Simulation summary

We ran DFT-PBE on half-Heusler MnNiSb and found that its cell volume is 206.3 Å³ and its number of formula units Z is 4.

We ran r2SCAN+rVV10 on RbAgPuCl5 (C2/c) and found that its cell volume (Z = 4) is 986.9 Å³ and its volume per atom is 30.84 Å³.

When Al3GaGe4Se4 (R-3m, rhombohedral) is calculated with r2SCAN+D3(BJ), the cell volume (hexagonal axes) is 1738 Å³ and the number of formula units Z is 6.

When Al7NSb6 (I-4m2) is calculated with MS0, the cell volume is 723.0 Å³ and the number of atoms in the cell is 28.

When AgCu2Sn (Pmmn, orthorhombic) is calculated with PET-MAD-S 1.6 (machine-learned potential), the cell volume (Z = 2) is 125.6 Å³.

We ran BLYP on Cu2CdSiSe2Te2 (Fmm2, orthorhombic) and found that its cell volume (Z = 4) is 910.3 Å³.

When NaCl-type promethium nitride is calculated with DFT-r2SCAN, the cell volume (8 atoms) is 132.9 Å³.

When SrTi2H6 (P21/c, monoclinic) is calculated with r2SCAN+rVV10, the cell volume (72 atoms) is 720.0 Å³ and the volume per atom is 10.00 Å³.

When NpCo2Al (Fm-3m, cubic) is calculated with DFT-r2SCAN, the cell volume (Z = 4) is 245.0 Å³.

We ran DFT-PBEsol on VMoPtNi (Pmmm, orthorhombic) and found that its cell volume is 52.92 Å³ and its number of formula units Z is 1.

When β-thorium disilicide is calculated with HSE06+D3, the cell volume is 58.11 Å³ and the number of formula units Z is 1.

When Mn2Pt6B (Fm-3m, cubic) is calculated with DFT-r2SCAN, the cell volume (Z = 4) is 524.5 Å³ and the volume per atom is 14.57 Å³.

We ran PET-OMAD-S (machine-learned potential) on tetragonal barium acetylide (I4/mmm, tetragonal) and found that its cell volume is 133.8 Å³ and its number of atoms in the cell is 6.

When In5Ga3Se7S (P3m1, trigonal) is calculated with PET-MAD-S 1.6+D3(BJ) (machine-learned potential), the cell volume is 432.9 Å³, the number of formula units Z is 1 and the volume per atom is 27.06 Å³.

We ran SevenNet-l3i5 (machine-learned potential) on InGa4P3Sb2 (R3m, rhombohedral) and found that its cell volume (hexagonal axes) is 753.2 Å³ and its number of formula units Z is 3.

We ran rMS-RPBEl on strontium peroxide (Pnma, orthorhombic) and found that its cell volume is 220.1 Å³ and its number of atoms in the cell is 12.